Calculated properties

| Formula | System | Functional | Linear specific heat coefficient γ [mJ/(mol K²)] |
|---|---|---|---|
| Co3Ru2 | (100)-oriented film, ~11 Å thick ({211} of the parent cubic lattice), outermost Ru replaced by Ag | PBEsol+DMFT | 37.490 |